Simulation summary

With DD-RSH-CAM, we obtain for a Te-site vacancy in MgHg₂Cd₂Te₅ (space group I4̄m2, #119) (2c site (0, 0.5, 0.25)) a charge-state transition level (2+/0) referenced to the VBM of 0.81 eV, a charge-state transition level (2+/0) under the CBM of 0.57 eV, a charge-state transition level (0/2-) referenced to the VBM of 1.34 eV and a charge-state transition level (0/2-) under the CBM of 0.04 eV.

Calculations on PtRhTe₃ (space group R3̄m, #166) with r2SCAN+rVV10 yield a bulk modulus K of 63 GPa.